Computed values

Within DFT-r2SCAN, Mn23W6 (Fm-3m) (no spin) is found to have a mean atomic volume of 12 A^3/atom.

Within DFT-r2SCAN, Mn3VTa2 (P4/mmm) is found to have a mean atomic volume of 13 A^3/atom.